DFT results

r2SCAN run on rhombohedral MgPdC₂N₂ (#166) finished: density = 4.10 g/cm³, energy above competing phases = 331 meV/atom, cohesive energy = 5.27 eV/atom, states at Fermi level = 0.19 per eV per atom
r2SCAN run on Lu3Ni3Ga8 (Immm) finished: density = 9.17 g/cm³, energy above competing phases = 19 meV/atom, cohesive energy = 4.14 eV/atom, states at Fermi level = 0.35 per eV per atom
r2SCAN run on RbKTeSe2 (P21/c) finished: density = 3.96 g/cm³, energy above competing phases = 14 meV/atom, cohesive energy = 2.75 eV/atom
r2SCAN+rVV10 run on hexagonal RhPaP (#194) finished: density = 11.11 g/cm³, cohesive energy = 6.66 eV/atom, states at Fermi level = 0.552 per eV per atom